Simulation summary

La2CoGaO6 [R-3]
functional: r²SCAN+U, harmonic
ratio of upper to lower edge of the lowest phonon band gap (r2SCAN+U, 1 if no gap): 1.06
r2SCAN+U ZPE: 61.4 meV per atom
vibrational entropy at 298 K (r2SCAN+U): 207 J/(mol K)

cubic BeCo<sub>2</sub>O<sub>4</sub> [Fd-3m, cubic]
functional: r²SCAN+U+rVV10, harmonic
ratio of upper to lower edge of the lowest phonon band gap (r2SCAN+U, 1 if no gap): 1
r2SCAN+U ZPE: 95.5 meV per atom
vibrational entropy at 298 K (r2SCAN+U): 69.3 J/(mol K)